Computed values

According to DFT (PBEsol), InRhF6 (R-3, rhombohedral) has a unit-cell volume (hexagonal axes) of 315.6 Å³ and a number of formula units Z of 3.
According to hybrid DFT (HSE06), Cu2Cd3Sn (Cmmm, orthorhombic) has a cell volume (12 atoms) of 229.7 Å³.
At the r2SCAN+rVV10 level, PdPt2I6 (Pnnm, orthorhombic) shows a unit-cell volume (18 atoms) of 615.1 Å³ and a volume per atom of 34.17 Å³.
According to DFT-LDA, BaSrZrHfO6 (Pmmm) has a cell volume of 138.7 Å³ and a number of atoms in the cell of 10.